CsCuOsBr6 (P312) / r2SCAN+rVV10 / volume 33.8 Å³ per atom
Ta6NbMo (Cmmm) / r²SCAN / density of states within about 0.4 eV of the Fermi level 1.202 states/eV per atom
As4Se5 (P21/m, No. 11), at a pressure of 1.5 GPa / MACE-MPA-0+D3(BJ) (machine-learned potential) / volume 26.1 Å³ per atom
Au2CuIn (I4/mmm) / GGA-PBEsol / density of states within about 0.2 eV of the Fermi level 0.278 states/eV per atom / mean Fermi velocity 13.22 10⁵ m/s
ordered SrSn0.5Ge0.5Te2 (P2/m, No. 10) / r2SCAN+rVV10 shifted to the HSE06 gap / refractive index at long wavelengths 3.28 / electronic permittivity 10.8 / refractive index at 589 nm 4.27 / birefringence at long wavelengths 0.185 / birefringence at 589 nm 0.710 / onset of direct absorption at 1 per μm 1.95 eV
K2OsCl4F2 (I4/mmm, No. 139) / r2SCAN+rVV10 shifted to the HSE06 gap / calculated onset above band gap 0.99 eV / onset of direct absorption at 10 per μm 3.28 eV / direct absorption at 589 nm 0.00 per μm / efficiency of an ideal solar cell 0.5 μm thick by direct absorption 1.1 %
Rb3Nd2TbTe6 (C2/m, No. 12) / r2SCAN+rVV10 / volume 38.2 Å³ per atom
Bi2PoO4Se (P4/mmm, No. 123) / r2SCAN shifted to the HSE06 gap + SOC / calculated onset above band gap 0.74 eV / onset of direct absorption at 10 per μm 1.91 eV / direct absorption at 589 nm 19 per μm / efficiency of an ideal solar cell 0.5 μm thick by direct absorption 13.6 %